Computed values

Task: estimate the PBEsol result for HgTe (F-43m) (-2.4% biaxial strain parallel to (001)).
Answer: ΔE vs. the undeformed cell 4.929 meV atom⁻¹ and average in-plane stress (tensile positive) -0.976 GPa

Task: estimate the r2SCAN result for perovskite CaZrS3 (Pnma).
Answer: mean vibrational wavenumber of the Ca sublattice 155 cm-1, mean vibrational wavenumber of the Zr sublattice 155 cm-1 and mean vibrational wavenumber of the S sublattice 223 cm-1

Q: What does r2SCAN give for Mg2HgZnSe4 (I-42m) (remark: signs depend on the cell's orientation)?
A: The d14 coefficient for second-harmonic generation is -21.4 pm/V.

Task: estimate the r2SCAN+rVV10 result for La3YBi3 (P213).
Answer: average Bader volume of La 26.3 Å3, average Bader volume of Y 20.3 Å3 and average Bader volume of Bi 44.1 Å3

Task: estimate the r2SCAN result for Sc<sub>5</sub>AgAl<sub>4</sub> (P4/mmm).
Answer: real part ε<sub>1</sub> of the complex permittivity for 633 nm light -1.6 and imaginary part of the dielectric function at 633 nm 26

Q: What does r2SCAN give for Li<sub>5</sub>CuO<sub>4</sub> (C2/m)?
A: The r2SCAN high-frequency relative permittivity is 4.05.

Task: estimate the HSE06 result for NbFe<sub>5</sub> (F-43m) (at 6 GPa).
Answer: volume per atom 13.1 Å³/atom

Q: What does r2SCAN give for the KInP<sub>2</sub>O<sub>7</sub>(110) surface (P2<sub>1</sub>/c) (O termination above half a layer of K<sub>2</sub>O<sub>2</sub> and K, from the bulk band edges)?
A: The surface electron affinity is 2.34 eV.